Simulation summary

compound & space group & functional & orbital-resolved DOS at EF for Mn 3d (eV⁻¹ per Mn atom) & orbital-resolved DOS at EF for Ru 4d (eV⁻¹ per Ru atom) & orbital-resolved DOS at EF for Rh 4d (eV⁻¹ per Rh atom) & orbital-resolved DOS at EF for Sn 5s (eV⁻¹ per Sn atom) & orbital-resolved DOS at EF for Sn 5p (eV⁻¹ per Sn atom) \\
\hline
cubic MnRuRhSn & No. 216 & r²SCAN & 0.31 & 0.96 & 0.55 & 0.020 & 0.12 \\